Calculated properties

DFT-r2SCAN run on EuHg2 (P6/mmm, no. 191) finished: magnetic moment = 0.00 μB/formula unit
DFT-PBEsol run on URh2Ge2 (I4/mmm, no. 139) finished: magnetic moment = 0.00 μB/formula unit
HSEsol run on Sc23SbTe12S24 (Pmm2, no. 25) finished: magnetic moment = 0.00 μB/formula unit
SCAN run on Cr4CN3 (Pm-3m) (remark: not the ground state) finished: magnetic moment = 10.68 μB/formula unit
DFT-r2SCAN run on Mn8CoNi3Al4 (P-43m, no. 215) finished: magnetic moment = 3.69 μB/formula unit
DFT-r2SCAN run on LiOsWO6 (P-31c, no. 163) finished: magnetic moment = 0.00 μB/formula unit
DFT-HSE06 run on Re3Fe2Co3 (Pm, no. 6) (remark: another spin order may be lower) finished: magnetic moment = 4.71 μB/formula unit
DFT-r2SCAN run on La6Ir3Ga (Amm2, no. 38) finished: magnetic moment = 0.00 μB/formula unit